AgAuInPd (P3m1) by SevenNet-0 (machine-learned potential) -> unit cell volume (Z = 1) 85.08 Å³
TiPtSe3Te (Pm) by rev-vdW-DF2 -> unit cell volume (6 atoms) 134.9 Å³, volume per atom 22.49 Å³
Cu₃InMg₃ (R3̄m) by PET-OMat-S (machine-learned potential) -> unit cell volume (hexagonal axes, 21 atoms) 376.0 Å³
O₃Rb₂Ti (Cmcm) by r²SCAN -> unit cell volume (24 atoms) 418.6 Å³, volume per atom 17.44 Å³
Hf₃SeTe (Cmcm) by HSE06+D3(BJ) -> unit cell volume 432.4 Å³, number of atoms in the cell 20
fluorite-type H₂Lu (Fm3̄m) by TPSS -> unit cell volume (12 atoms) 112.3 Å³, volume per atom 9.358 Å³
AlBaCuZn (R3m) by r²SCAN -> unit cell volume (hexagonal axes, 12 atoms) 288.2 Å³, volume per atom 24.01 Å³
Al₂MgSe₄ (P3̄m1) by r2SCAN+rVV10 -> unit cell volume 167.7 Å³, number of atoms in the cell 7